DFT results

formula  space group  system  method  remark  result
Ta₂CS₂ (tantalum carbosulfide)  P6₃mc  -  r2SCAN+rVV10  -  barrier to sliding 1.63 meV/Å²; barrier to sliding, at the harder gap if there are two 1.63 meV/Å²
C13H19NO3  P-1  -  r2SCAN+rVV10  -  electron mass (at 9° from a) 1.8 m_e; electron mass (at 11° from the normal to the ac plane) 5.5 m_e
ZrCu₂Te₃  C2/m  Zr monovacancy (V_Zr), in the growth limit that most favours this defect  r2SCAN+rVV10 with HSE06 band edges  -  formation energy with Fermi level at valence band top (charge 0) 1.43 eV; formation energy with Fermi level at valence band top (charge -1) 1.47 eV; formation energy with Fermi level at valence band top (charge -2) 1.55 eV; formation energy with Fermi level at valence band top (charge -3) 2.06 eV; formation energy with Fermi level at valence band top (charge -4) 3.07 eV
RhNi₁₂Fe₃  P4/mmm  -  r2SCAN meta-GGA  -  nearest neighbours (Fe–Ni) 2.48 Å; nearest neighbours (Ni–Ni) 2.48 Å; nearest neighbours (Ni–Rh) 2.50 Å
AgPS  Pnma  -  r2SCAN with spin–orbit coupling  The undoped crystal's own electrons and holes change the coefficient by 10 μV/K or more up to 10¹⁹ per cm³ at 600 K and up to 10²⁰ at 900 K, and the second set's often at heavier doping and lower temperature too. Those values, of which some even have their sign reversed, hang on the gap, and on giving electrons and holes the same relaxation time. r2SCAN usually makes a gap too narrow. HSE06 gives these bands a gap of 0.89 eV  undoped Seebeck coefficient (c, 300 K) 306 μV/K; undoped Seebeck coefficient (c, 600 K) 204 μV/K; undoped Seebeck coefficient (c, 900 K) 175 μV/K
Co5Ni3  Cmmm  -  r2SCAN meta-GGA  -  shear modulus 74.8 GPa; Young's modulus 201 GPa; Poisson ratio 0.35; density 9.18 g/cm³; hydrostatic bulk modulus 219 GPa; universal anisotropy index 10
4H-SiC  P63mc  P on C's site next to Si on C's site  HSE06 hybrid DFT  -  binding energy (positive if they attract) (Fermi level at the valence band's top) -0.24 eV; binding energy (positive if they attract) (Fermi level at mid-gap) -0.01 eV; binding energy (positive if they attract) (Fermi level at the conduction band's bottom) -0.01 eV; binding energy (positive if they attract) (between neutral defects) -0.01 eV
Ge–Te–S glass (35 at.% Ge, 15 at.% Te and 50 at.% S)  -  -  r2SCAN+rVV10  a learned potential made the glass; this method failed its lab check; its conductivities tend to be low  Allen-Feldman thermal conductivity at 300 K 0.187 W/(m K); thermal diffusivity at 300 K 0.143 mm²/s
Ga₉Cu₃₇Si₆  P3  -  r2SCAN meta-GGA  -  volume 12 Å³ per atom
Rb2ZnCdOSe2  Cm  -  GGA-PBEsol  -  longitudinal speed of sound in a polycrystal 3.152 km/s; transverse speed of sound in a polycrystal 1.792 km/s; elastic Debye temperature 202.9 K
Al₂Ir₂La  P4/nmm  -  r2SCAN meta-GGA  -  shear modulus 45.7 GPa; Young's modulus 124 GPa; Poisson ratio 0.35; density 10.2 g/cm³; hydrostatic bulk modulus 139 GPa; universal anisotropy index 0.11
IrPdTe₆  R3̄  -  r2SCAN+rVV10  -  mean Bader basin volume (Pd) 18.4 Å³; mean Bader basin volume (Ir) 20.3 Å³; mean Bader basin volume (Te) 27.2 Å³